Simulation summary

crystal & symmetry & functional & remark & result & expt. \\
\hline
MnRhTiSe$_{4}$ & Cm & DFT (r2SCAN) & - & isochoric heat capacity (50 K) 53.9 J/(mol K); isochoric heat capacity (100 K) 116.2 J/(mol K); isochoric heat capacity (200 K) 155.4 J/(mol K); isochoric heat capacity (298 K) 165.2 J/(mol K); isochoric heat capacity (600 K) 172.2 J/(mol K); isochoric heat capacity (1000 K) 173.6 J/(mol K) & - \\
ZrTi2N & Cmmm & DFT (r2SCAN) & - & energy above hull 0.0 meV/atom; cohesive energy 6.07 eV/atom; states at Fermi level 0.37 per eV per atom; unenhanced Sommerfeld coefficient 3.48 mJ/(mol K²); density 5.51 g/cm³ & - \\
PdCo$_{3}$Ni$_{4}$Ge$_{4}$ & P3m1 & PBEsol+DMFT & - & electronic heat capacity coefficient γ 26.40 mJ/(mol K²) & - \\
a-Si–Al–O–N (22.6 at.% Si, 16.3 at.% Al, 44 at.% O and 17.1 at.% N) & - & r2SCAN+rVV10 & a learned potential made the glass & vibrational entropy at 300 K 1.50 k_B per atom; zero-point energy 101 meV/atom & - \\
LaPtAuSn$_{2}$ & P2$_{1}$/m & DFT (r2SCAN) & - & energy above hull 0.0 meV/atom; cohesive energy 4.78 eV/atom; states at Fermi level 0.34 per eV per atom; unenhanced Sommerfeld coefficient 4.05 mJ/(mol K²); density 10.89 g/cm³; formation energy with spin-orbit coupling -0.867 eV/atom & - \\
LaIn3 & Pm-3m & DFT (r2SCAN) & - & superconducting gap 0.21 meV; gap spread 30 %; London penetration depth 42 nm; coherence length 510 nm; Sommerfeld coefficient with phonon enhancement 8.7 mJ/(K² mol of formula units); states of both spins at Fermi level 0.58 per eV per atom & Sommerfeld coefficient 6.28 mJ/(mol K²) (AuCu3 type) \\
Sc$_{3}$Hf$_{3}$MnTe$_{2}$ & P$\bar{6}$2m & DFT (r2SCAN) & - & energy above hull 57 meV/atom; cohesive energy 4.91 eV/atom; states at Fermi level 0.65 per eV per atom; unenhanced Sommerfeld coefficient 13.86 mJ/(mol K²); density 8.28 g/cm³; formation energy with spin-orbit coupling -0.577 eV/atom & - \\
Mg2CdSeS2 & Cmc21 & r2SCAN+rVV10, harmonic & - & ratio of the lowest phonon gap's upper edge to its lower (1 if there is no gap) by r2SCAN 1.03; zero-point energy by r2SCAN 38.4 meV per atom; vibrational entropy at 298 K by r2SCAN 186.6 J/(mol K) & - \\
AgCuBr6 & P312 & PBEsol+DMFT & - & electronic heat capacity coefficient γ 11.912 mJ/(mol K²) & - \\
Ni3Ge & P63/mmc & DFT (r2SCAN) & - & energy above hull 34 meV/atom; cohesive energy 4.67 eV/atom; states at Fermi level 0.52 per eV per atom; unenhanced Sommerfeld coefficient 4.92 mJ/(mol K²); density 9.36 g/cm³ & - \\
Pt2IrTe6 & C2/m & r2SCAN+rVV10 & - & energy above hull 57 meV/atom; cohesive energy 4.24 eV/atom; states at Fermi level 0.33 per eV per atom; unenhanced Sommerfeld coefficient 6.93 mJ/(mol K²); density 9.27 g/cm³; formation energy with spin-orbit coupling -0.353 eV/atom & - \\
NbRu$_{2}$Zn & P4/mmm & DFT (r2SCAN) & - & energy above hull 0.0 meV/atom; cohesive energy 5.45 eV/atom; states at Fermi level 0.42 per eV per atom; unenhanced Sommerfeld coefficient 4.00 mJ/(mol K²); density 10.29 g/cm³ & - \\